- B2CTe (space group I-42d): WC volume of the unit cell 186.2 Å³, number of atoms in the cell 16
- NdAuSn (space group P63/mmc): r2SCAN unit cell volume (Z = 2) 153.2 Å³
- Ag5Al3 (space group C2/m): PBEsol volume of the unit cell (Z = 2) 257.9 Å³
- Ti4Mo5 (space group I4/mmm): PBEsol volume of the conventional unit cell 279.7 Å³, number of atoms in the cell 18
- (H3O)Na2(HSO4)(SO4)·H2O (space group P1): r2SCAN cell volume V 228.6 Å³, number of atoms in the cell 20
- CuSn4 (space group Ccce): PBE conventional cell volume 490.0 Å³, number of atoms in the cell 20
- LuHBrI (space group P3m1): HSE06+D3 conventional cell volume (Z = 4) 383.2 Å³
- ZrTaNi2Be2 (space group P-62m): r2SCAN unit cell volume (Z = 3) 237.4 Å³